Calculated properties

r2SCAN meta-GGA gives Ca4AuGe3 (Pmm2) a formation energy of -0.73 eV/atom.
r2SCAN+U gives SrEuNbVO6 (P1) a formation energy of -3.17 eV/atom.